DFT results

At the optB86b-vdW level, Zr₃TiTe₂ (P4mm) shows a unit cell volume of 139.7 Å³ and a number of formula units Z of 1.
According to r2SCAN+rVV10, ReNi₄ (I4/m) has a unit-cell volume (10 atoms) of 110.6 Å³.